DFT results

r2SCAN+rVV10 gives Cs2FeSbS4 (C2) a calculated lowest direct bandgap of 1.79 eV.
HSE06 gives Bi2OSe2 (P21/c) a calculated lowest direct bandgap of 1.67 eV.